Calculated properties

Formula, Space group, System, Theory, Total magnetic moment per atom [μ_B/atom]
TiTaO3, P1, -, r²SCAN+U, 0.01
Rb4OsO4, C2/m, -, vdW-DF-cx, 0.22
HfCo₂In, Immm, -, r2SCAN, 0.29
Pd3FePt4, P4/mmm, on the lattice of Mn3FePt4, r2SCAN, 0.56
EuPt, P63/mmc, -, PBEsol, 3.44
RbNp(AsO₄)₂, R3̄, -, r²SCAN+U, 0.17
RbPdPu₂S₄, Cmcm, -, r2SCAN, 1.13
1T-vanadium diselenide, -, 1 GPa, r²SCAN+D3(BJ), 0.36